{"formula": "Fe2Be13B4", "sg": "R-3m, No. 166", "xc": "r2SCAN", "unit cell volume (hexagonal axes, Z = 3) [Å³]": 421.8}
{"formula": "ordered Sn0.25Si0.75", "sg": "P-6m2, No. 187", "xc": "PET-OMat-S (machine-learned potential)", "unit cell volume (8 atoms) [Å³]": 191.4, "volume per atom [Å³]": 23.93}
{"formula": "FeMn", "sg": "P4/mmm, No. 123", "xc": "PBEsol", "remark": "doubtful: a missing or small moment may come from starting with too little spin, or none", "unit cell volume [Å³]": 20.16, "number of formula units Z": 1}
{"formula": "Pt3In7", "sg": "Im-3m", "xc": "r2SCAN", "unit cell volume (40 atoms) [Å³]": 859.2}
{"formula": "CsCdCl2Br", "sg": "P4/mmm, No. 123", "xc": "CAM-B3LYP", "unit cell volume (5 atoms) [Å³]": 157.0, "volume per atom [Å³]": 31.39}
{"formula": "TcCl4F", "sg": "P-1, No. 2", "xc": "r2SCAN+rVV10", "unit cell volume (Z = 4) [Å³]": 562.8}
{"formula": "Bi2CrS4", "sg": "P-1, No. 2", "xc": "r2SCAN+rVV10", "unit cell volume [Å³]": 1558, "number of formula units Z": 10, "volume per atom [Å³]": 22.25}
{"formula": "Fe2Co2Ni", "sg": "I4mm, No. 107", "xc": "PBEsol", "unit cell volume (Z = 2) [Å³]": 107.0, "volume per atom [Å³]": 10.70}
{"formula": "In4AlAsSb4", "sg": "R3m, No. 160", "xc": "PBEsol", "unit cell volume (hexagonal axes) [Å³]": 965.7, "number of formula units Z": 3, "volume per atom [Å³]": 32.19}
{"formula": "luzonite Ga3AlAs4", "xc": "r2SCAN+rVV10", "unit cell volume [Å³]": 180.5, "number of formula units Z": 1}
{"formula": "BaSnBr3F", "sg": "P21/m, No. 11", "xc": "r2SCAN+rVV10", "unit cell volume (Z = 2) [Å³]": 378.6}
{"formula": "WMoSi4", "sg": "I41/amd", "xc": "PBEsol", "unit cell volume [Å³]": 320.8, "number of atoms in the cell": 24, "volume per atom [Å³]": 13.37}
{"formula": "Mn2AuGe", "sg": "P4/mmm, No. 123", "xc": "MS-B86bl", "unit cell volume [Å³]": 63.70, "number of formula units Z": 1, "volume per atom [Å³]": 15.93}
{"formula": "BaScIn", "sg": "P4/nmm, No. 129", "xc": "r2SCAN", "unit cell volume [Å³]": 210.4, "number of formula units Z": 2, "volume per atom [Å³]": 35.07}
{"formula": "Li16Nb2N8O", "sg": "R-3, No. 148", "xc": "SevenNet-0 (machine-learned potential)", "unit cell volume (hexagonal axes) [Å³]": 800.0, "number of formula units Z": 3}
{"formula": "PaC", "sg": "Fm-3m, No. 225", "xc": "LDA", "unit cell volume [Å³]": 125.1, "number of formula units Z": 4}